Simulation summary

| compound | symmetry | theory | result |
|---|---|---|---|
| Mo2Ru3 | P-3m1 | r2SCAN | unit cell volume (10 atoms) 145.0 Å³ |
| SnSi2GeO8 | P-1 | MACE-MPA-0 (machine-learned potential) | cell volume 113.9 Å³; number of atoms in the cell 12; volume per atom 9.493 Å³ |
| Ta3VO10 | Pmm2 | PET-OMat-S (machine-learned potential) | cell volume V 174.5 Å³; number of formula units Z 1 |
| NaGaS2 | I4/mcm | r²SCAN+rVV10 | volume of the unit cell (Z = 4) 315.0 Å³ |
| TlNbTe2 | P-6m2 | optB88-vdW | unit-cell volume 122.3 Å³; number of formula units Z 1 |
| Mo2VSe5Te | Cm | rVV10 | volume of the unit cell 396.9 Å³; number of formula units Z 2; volume per atom 22.05 Å³ |
| Bi2CoFeO6 | R3 | PBEsol | unit-cell volume (hexagonal axes, Z = 3) 341.9 Å³ |
| Na2Ni3O6 | C2/m | r2SCAN | unit cell volume 227.3 Å³; number of atoms in the cell 22 |
| CuAgHgI4 | I-4 | HSE06 | unit cell volume 518.8 Å³; number of atoms in the cell 14 |
| calcium hydride (CaH2) | P42/mnm | SCAN+rVV10 | volume of the conventional unit cell (Z = 2) 93.27 Å³; volume per atom 15.54 Å³ |
| Na14Fe2O9 | P-1 | r²SCAN+U | unit cell volume 348.5 Å³; number of formula units Z 1 |
| Cs3CuMgSF4 | P21/m | r2SCAN | unit cell volume (Z = 2) 537.6 Å³ |